Calculated properties

intermetallic Zr2Fe (I4/mcm) by r²SCAN -> cell volume (12 atoms) 222.7 Å³
intermetallic Hf3TaTi6Ir2 (R3m) by vdW-DF3-opt2 -> volume of the conventional unit cell (hexagonal axes) 623.6 Å³, number of atoms in the cell 36
CsCaH2F (P4/mmm) by r²SCAN -> unit cell volume 95.10 Å³, number of atoms in the cell 5
CsLiNi12Sb2O18 (P-1) by r²SCAN+U -> conventional cell volume 394.7 Å³, number of atoms in the cell 34
Be3Cu5S6Se2 (P3m1) by HSE -> cell volume (16 atoms) 269.5 Å³
B1 YN by r²SCAN+rVV10 -> unit cell volume (Z = 4) 116.7 Å³
YAlO3 (Imma) by r²SCAN -> volume of the unit cell (20 atoms) 202.2 Å³, volume per atom 10.11 Å³
CdSO4 (Cmcm) by r²SCANh -> cell volume V 313.9 Å³, number of formula units Z 4, volume per atom 13.08 Å³
La3Fe6Si2Ge (C2/m) by HSE (remark: doubtful) -> unit cell volume 484.8 Å³, number of atoms in the cell 24
titanium tungsten nickel silicide (TiWNiSi3) (Amm2) by BEEF-vdW -> unit cell volume (Z = 2) 164.0 Å³
HfZrTi2O8 (I-4m2) by GGA-PBE -> unit cell volume 298.7 Å³, number of formula units Z 2, volume per atom 12.45 Å³
Ti4C3N (R-3m) by r²SCAN -> conventional cell volume (hexagonal axes) 239.3 Å³, number of formula units Z 3, volume per atom 9.970 Å³